DFT results

Within DFT-HSE06, Ba₄O₁₀Sn₃ (Cmce) is found to have a theoretical band gap of 4.7 eV.
Li2HfO3 (C2/m) was studied in GW (G0W0@r²SCAN), where its theoretical band gap equals 6.9 eV.
Within DD-r²SCANH with spin-orbit coupling, InS₃Sc (Cmc2₁) is found to have a theoretical band gap of 3.0 eV.
In the lab, MgO3Si (enstatite, Pbca) shows a band gap of 8.8 eV (300 K, normal-incidence specular reflectance). Within DFT-HSE06, clinoenstatite (MgO₃Si) is found to have a theoretical band gap of 6.7 eV.
Ge₂N₄Si (Imma) ((001)-plane biaxial strain: -0.75%) was studied in PBEsol+D3(BJ), where its theoretical band gap equals 2.3 eV.
Within DFT-HSE06, RbBaDyBr6 (P-31c) (remark: 4f levels left out) is found to have a theoretical band gap of 5.7 eV.
Within HSEsol, Sn4As7N (R3) is found to have a theoretical band gap of 0.0 eV.
BeO₆P₂ (P2₁/c) was studied in DFT-r2SCAN, where its theoretical band gap equals 7.0 eV.
VPd2Zn (P4/mmm) was studied in r²SCAN-L, where its theoretical band gap equals 0.0 eV.
Within DFT-HSE06, Ag₂Al₂La (I4/mmm) ((110)-plane biaxial strain: +0.75%) is found to have a theoretical band gap of 0.0 eV.
Measurements on unstrained CdCu2S4Sn (I-42m) find a band gap of 1.37 eV. Within DFT-HSE06, stannite CdCu₂S₄Sn (I-42m) (-0.5% axial strain in the [110] direction) is found to have a theoretical band gap of 1.3 eV.
Measurements on BeS (F-43m) find a band gap of 5.5 eV. Within DFT-HSE06, BeS (Imm2) is found to have a theoretical band gap of 3.0 eV.
Within SCAN+rVV10, GeHf₂O₈Ti (C222) is found to have a theoretical band gap of 3.3 eV.
BaGeRhSi₂ (I4mm) was studied in DFT-PBEsol, where its theoretical band gap equals 0.0 eV.
Within DFT-HSE06, the (11-20) CoNi₂Pd surface (R3m) (6.4 Å slab) is found to have a theoretical band gap of 0.0 eV.
Within DFT-HSE06, CoGe₂IrSi₂ (R-3m) is found to have a theoretical band gap of 0.0 eV.